PET-OMat-S (machine-learned potential) gives ordered Mg0.25Zn0.75Se (P-43m, No. 215) a conventional cell volume (8 atoms) of 195.6 Å³.

r2SCAN+rVV10 predicts that La2In2Bi (P63/mmc, No. 194) has a volume of the conventional unit cell (10 atoms) of 329.1 Å³ and a volume per atom of 32.91 Å³.

r2SCAN+rVV10 gives CsIn2PuI6 (P1, No. 1) a volume of the conventional unit cell (10 atoms) of 467.0 Å³ and a volume per atom of 46.70 Å³.

LDA gives PbWF6 (Fm-3m, No. 225) a volume of the conventional unit cell of 652.1 Å³ and a number of formula units Z of 4.

GFN1-xTB (tight binding) gives zinc-blende GaP a conventional cell volume (Z = 4) of 180.5 Å³.

PBEsol gives HfZrCo2Pd2Zn2 (P-4m2) a cell volume of 116.2 Å³, a number of formula units Z of 1 and a volume per atom of 14.52 Å³.

r2SCAN+rVV10 predicts that CsInSBr2 (Cmce, No. 64) has a cell volume (Z = 8) of 1380 Å³ and a volume per atom of 34.49 Å³.

PET-MAD-S 1.6 (machine-learned potential) gives PdSb2 (Pnnm) a unit cell volume (Z = 2) of 143.9 Å³.

HSE06 predicts that BiSbO3 (R3m, No. 160) has a cell volume (hexagonal axes, 15 atoms) of 340.4 Å³.

PBEsol gives ordered Mg0.75Hg0.25TiN2 (P1, No. 1) a unit cell volume (16 atoms) of 204.1 Å³.

rev-vdW-DF2 predicts that TiMo3S2Se6 (P3m1, No. 156) has a volume of the conventional unit cell (Z = 1) of 240.8 Å³.

MACE-MPA-0 (machine-learned potential) predicts that NaCl-type CdSe has a volume of the conventional unit cell of 189.3 Å³ and a number of formula units Z of 4.

PBE gives Na6AsBi (P-6m2, No. 187) a conventional cell volume (Z = 1) of 228.0 Å³.

SevenNet-0 (machine-learned potential) gives Cr3Rh7 (C2/m, No. 12) (remark: not the ground state) a unit cell volume of 272.8 Å³ and a number of atoms in the cell of 20.

PBEsol predicts that Pt3CoNi8 (Pmmm, No. 47) has a cell volume (12 atoms) of 140.0 Å³.

PBEsol predicts that Ca3PH3 (Pm-3m, No. 221) has a conventional cell volume (7 atoms) of 153.8 Å³ and a volume per atom of 21.97 Å³.